Calculated properties

Compound & Space group & Theory & Unit cell volume (5 atoms) [Å³] \\
\hline
Ca3GaO & Pm-3m, no. 221 & LDA & 101.5 \\